| crystal | symmetry | method | remark | total spin moment per formula unit [μB] |
|---|---|---|---|---|
| PdPt2Au | R-3m | r²SCAN | - | 0.78 |
| KFeO2 | P212121 | r2SCAN+U | - | 0.00 |
| GaAl4N5 | P3m1 | r²SCAN | - | 0.00 |
| Ti3Co3B2P | P-62m | r²SCAN | - | 0.00 |
| TlCrVO4 | Pmmn | r²SCAN | - | 0.00 |
| Sc2CrN3 | I4/mmm | GGA-PBEsol | not the ground state | 2.67 |
| SrLaAlGeO6 | P4mm | GGA-PBEsol | - | 0.00 |
| Cr2TeO5 | P21/m | r2SCAN+U | - | 0.00 |
| CsCl-type CoSi | Pm-3m | PBEsol+SOC | - | 0.48 |
| PtGeSe | Pmn2_1 | r2SCAN+rVV10 | - | 0.00 |
| CsOs2O6 | Fd-3m | r2SCAN0 | in its own antiferromagnetic order | 0.00 |
| Zn2AlSiPSe4 | I-4 | r²SCAN | - | 0.00 |
| W3CrPt8 | Cmmm | r²SCAN | the magnetic order is undecided | 2.11 |
| NbPt5Si | P4/mmm | r²SCAN | - | 0.00 |
| SrNi2Ta2O7 | I4/mmm | PBE+U | another spin order may be lower | 2.02 |
| LiCrVO4 | Imma | r2SCAN+U | - | 0.00 |